DFT results

Formula  Symmetry  Theory  Result
Mg3Hg3Zn2O8  P4mm  PBEsol  volume of the conventional unit cell 186.8 Å³; number of formula units Z 1
Co6NiPd  Pm  EAM (force field)  volume of the conventional unit cell (8 atoms) 93.19 Å³
TaAlGe  Cmcm  PET-OMat-S (machine-learned potential)  volume of the conventional unit cell 198.1 Å³; number of formula units Z 4; volume per atom 16.51 Å³
K2SrSb2O7  I4/mmm  MACE-MPA-0 (machine-learned potential)  volume of the conventional unit cell (Z = 2) 360.6 Å³; volume per atom 15.02 Å³
Zn2WO4  P4122  r2SCAN+U  volume of the conventional unit cell (28 atoms) 317.5 Å³; volume per atom 11.34 Å³
Sc2WMo  P4mm  r²SCAN  volume of the conventional unit cell 78.95 Å³; number of atoms in the cell 4
La3AgZn3  Imm2  r²SCAN  volume of the conventional unit cell 355.9 Å³; number of formula units Z 2; volume per atom 25.42 Å³
beta-PbO2  P4_2/mnm  r2SCAN+D3(BJ)  volume of the conventional unit cell (Z = 2) 84.38 Å³; volume per atom 14.06 Å³
Ag2GeS3  Cmc2_1  r2SCANh  volume of the conventional unit cell (Z = 4) 536.6 Å³
FeSi-type RuSi  P2_13  PBEsol  volume of the conventional unit cell (8 atoms) 103.2 Å³
TcCCl7  P-1  r2SCAN+rVV10  volume of the conventional unit cell (Z = 2) 423.7 Å³
PbBe2Si2O7  Pmn2_1  r²SCAN  volume of the conventional unit cell 261.1 Å³; number of atoms in the cell 24; volume per atom 10.88 Å³
Zn2Si2P3Sb  C2  r2SCAN+rVV10  volume of the conventional unit cell 329.6 Å³; number of formula units Z 2; volume per atom 20.60 Å³
Sr2HoIrO6  C2/m  r²SCAN  volume of the conventional unit cell 273.2 Å³; number of atoms in the cell 20
Sb2OSe2  P4/nmm  SevenNet-0+D3(BJ) (machine-learned potential)  volume of the conventional unit cell 220.2 Å³; number of atoms in the cell 10
TiCr4Re24  I-43m  PBE  volume of the conventional unit cell 879.3 Å³; number of atoms in the cell 58